Computed values

formula, symmetry, system, method, remark, result, lab value
BaInAl, Pnma, -, r²SCAN, "metallic, and in good metals electrons carry most of the heat", bulk-to-shear modulus ratio 1.27; longitudinal sound velocity 3.79 km/s; transverse speed of sound 2.35 km/s; mean acoustic wave velocity 2.59 km/s; ΘD 249 K; theoretical minimum κL 0.49 W/mK, -
Ba2GaBi4, I4/mmm, -, r²SCAN+rVV10, -, D(EF) 0.43 per eV per atom, -
Ca3WO6, P2_1/c, biaxially strained by +2.4% in the (100) plane, r²SCAN, -, strain-induced change in total energy 11.07 meV atom⁻¹; mean in-plane stress (negative in compression) 5.589 GPa, -
ScInO3, R-3, magnesium at the scandium position (Mg_Sc), r²SCAN with HSE06 band edges, -, (−/0) charge transition level above the VBM 1.01 eV; (−/0) charge transition level below the CBM 3.86 eV, -
MnN, P6_3/mmc, -, r²SCAN, -, mean Mn Bader volume 7.8 Å3; mean N Bader volume 10.6 Å3, -
RhPt2Ge4, C2/m, -, r²SCAN, -, mean Rh Bader volume 17.2 Å3; mean Pt Bader volume 19.9 Å3; mean Ge Bader volume 15.2 Å3, -
ErSeI, Pmmn, +0.5% biaxial strain in the (001) plane, rVV10, not the ground state, total magnetic moment per atom 1.0 μB/atom, -
Sc6Ni2Cd, Immm, -, "r²SCAN, for the best-conducting or the mean polarisation", above a zero of ε1 at 0.54 eV that is too damped to count, lowest plasmon resonance energy (max-conductivity or avg. polarization) 13.01 eV, -
rock-salt ScN, Fm-3m, "+1.5% biaxial strain in the (110) plane, other dimensions held", OFR2, doubtful: the gap is so narrow that the bands may be crossed or inverted, "calculated direct gap Eg,dir 0.994 eV", "unstrained ScN (rock-salt, Fm-3m): smallest direct gap 2.1 eV"
α-AgGaO2, R-3m, gallium on the silver site (Ga_Ag), r²SCAN with HSE06 band edges, further charges may be stable, (+/2+) charge transition level above the VBM 0.88 eV; (+/2+) charge transition level below the CBM 1.14 eV; (0/+) charge transition level above the VBM 1.12 eV; (0/+) charge transition level below the CBM 0.90 eV, -
InBr3, R-3, Se on Br's site, r²SCAN+rVV10 with HSE06 band edges, -, free-to-bound emission linewidth at room temperature (hole capture in charge state -1) 0.40 eV, -
ordered Ga0.5Al0.5Sb, R3m, "vanadium at the gallium position, optimal growth conditions for forming the defect", r²SCAN+rVV10 with HSE06 band edges, -, defect formation energy at the valence band maximum (q = 0) 1.47 eV; defect formation energy at the valence band maximum (q = -1) 2.29 eV; defect formation energy at the valence band maximum (q = -2) 3.93 eV, -